r2SCAN+rVV10 predicts that a (0 1 0) slab of HgZn3Te4 (space group Pmn21, orthorhombic) (HgZnTe-terminated, with Te beneath, from the bulk band edges) has a CBM depth below vacuum of 4.07 eV.
r2SCAN+rVV10 gives a (0001) slab of W3MoSe4S4 (space group P-6m2, hexagonal) (Se-terminated, with W beneath, from the bulk band edges) a CBM depth below vacuum of 4.30 eV.